{"compound": "amorphous La2O3", "system": "Tl on La's site, mean over sites", "method": "HSE06", "remark": "this method missed its lab check; a learned potential made the glass", "vertical level position in the gap measured from EV, charge change +1 to 0 [eV]": 2.32, "unrelaxed charge transition level, energy below E_CBM, +1 → 0 in the +1 geometry [eV]": 2.43, "vertical level position in the gap measured from EV, charge change 0 to -1 [eV]": 4.26, "unrelaxed charge transition level, energy below E_CBM, 0 → -1 in the 0 geometry [eV]": 0.50, "vertical level position in the gap measured from EV, charge change -1 to 0 [eV]": 0.89, "unrelaxed charge transition level, energy below E_CBM, -1 → 0 in the -1 geometry [eV]": 3.87}
{"compound": "Al2SiO5 glass", "system": "O self-interstitial (O_i), avg. over sites", "method": "HSE06", "remark": "this method missed its lab check; a learned potential made the glass; HSE06 spreads holes too much in silica; only 3 of 6 sites gave a value", "vertical level position in the gap measured from EV, charge change -2 to -1 [eV]": 0.66, "unrelaxed charge transition level, energy below E_CBM, -2 → -1 in the -2 geometry [eV]": 5.07}